Simulation summary

At the r²SCAN level, AgCuIn2Te2S2 in #42 shows a volume of the conventional unit cell of 868.8 Å³ and a number of atoms in the cell of 32.